DFT (r2SCAN) predicts that CaNi4B4 (P42/n) has a unit cell volume of 186.8 Å³ and a number of formula units Z of 2.

r2SCAN+rVV10 predicts that Ca2MgAs2 (Cmc21) has a unit cell volume of 500.0 Å³ and a number of formula units Z of 4.